DFT results

CHGNet 0.3.0 (machine-learned potential) gives rock salt CdSe a unit cell volume (Z = 4) of 194.0 Å³.
r2SCAN predicts that Cu14MgSi [Amm2] has a unit cell volume (32 atoms) of 379.2 Å³.
PET-OMAD-S (machine-learned potential) predicts that InLiNaSbS4 [P2/m] has a unit cell volume of 162.4 Å³ and a number of formula units Z of 1.
SevenNet-l3i5 (machine-learned potential) predicts that Al2CTe [R3m] has a unit cell volume (hexagonal axes, Z = 3) of 222.4 Å³ and a volume per atom of 18.53 Å³.
PBEsol predicts that SnTa3C4 [Pm] has a unit cell volume of 107.9 Å³ and a number of atoms in the cell of 8.
r2SCAN gives GaTa4Te4Se4 [F-43m] a unit cell volume of 1317 Å³ and a number of formula units Z of 4.
r2SCAN+D3(BJ)-ATM predicts that Ba2CuO2F [R-3m] has a unit cell volume (hexagonal axes, 18 atoms) of 382.5 Å³.
SOGGA11 predicts that Sr2ZrPbO6 [C2/m] has a unit cell volume of 295.5 Å³, a number of formula units Z of 2 and a volume per atom of 14.78 Å³.
HSE06 gives YLaSb [P4/nmm] a unit cell volume (Z = 2) of 187.0 Å³ and a volume per atom of 31.17 Å³.
r2SCAN+rVV10 gives Np2PaRb2S6 [C2/m] a unit cell volume (Z = 2) of 677.8 Å³ and a volume per atom of 30.81 Å³.
r2SCAN gives InCu8 [P-31m] a unit cell volume (9 atoms) of 112.8 Å³.
r2SCAN+rVV10 gives ScNaK2Cl6 [Fm-3m] a unit cell volume (Z = 4) of 1065 Å³.